Computed values

| Compound | Symmetry | Functional | τ_4ph⁻¹/τ_tot⁻¹ for heat-carrying modes (r2SCAN-BTE, T = 300 K) [%] |
|---|---|---|---|
| Sc4C3 | No. 220 | r²SCAN+rVV10 | 11.0 |